Simulation summary

orthorhombic B4CoNi7 (space group #38), +2% [001] uniaxial strain by SevenNet-0 (machine-learned potential) -> volume 8.9 Å³ per atom